formula, symmetry, system, functional, remark, surface formation energy [J/m²]
Ga4Cr, Im-3m, "(321)-oriented surface, no spin", r²SCAN, -, 1.61
Bi2Hg, P-3m1, (11-20)-oriented surface, r2SCAN+rVV10, -, 0.48
Rh3Sn7, Im-3m, (110) surface, r²SCAN, -, 0.74
In2HgTe2, P2_1/m, (001)-oriented surface, r²SCAN, -, 0.22
Al8Fe4U, I4/mmm, (100)-oriented surface, r²SCAN, -, 1.67
Pb3CaSe4, Cmmm, (130)-oriented surface, r²SCAN, -, 0.37
Hf12MgN6S12, P-31m, (0001)-oriented surface, r²SCAN, -, 0.41
Pd3Ni2, P-3m1, (0001)-oriented surface, r²SCAN, -, 1.40
defect chalcopyrite Al2ZnTe4, -, (101)-oriented surface, r2SCAN+rVV10, may be polar, 0.52
InNi2Ho2, Cmmm, "(110)-oriented surface, outermost layer Ho, subsurface Ni", r²SCAN, -, 1.52
ScCu4Sn, F-43m, "(110) surface, ending in half a plane of Cu over ScCu2Sn", r²SCAN, -, 1.14
PbSiP2, I-42d, (110)-oriented surface, r2SCAN+rVV10, -, 0.66
CdPbF6, R-3, (01-15)-oriented surface, r²SCAN, perhaps lowered by a distortion, 0.40
Al2Ba3P4, Pnma, (101)-oriented surface, r²SCAN, -, 0.56
CrGdB4, Pbam, (010)-oriented surface, r2SCAN+rVV10, -, 3.18
HfSc22EuTe12S24, Pmm2, (010)-oriented surface, r2SCAN+rVV10, -, 0.54